Task: estimate the GFN1-xTB (tight binding) result for 2H-tungsten(IV) selenide.
Answer: cell volume V 113.1 Å³ and number of formula units Z 2